DFT results

When Sr₄Rh (Cmce, No. 64) is calculated with r²SCAN+rVV10, the centre-to-centre layer separation in the crystal is 7.38 Å and the closest atomic contact between neighboring layers is 4.35 Å.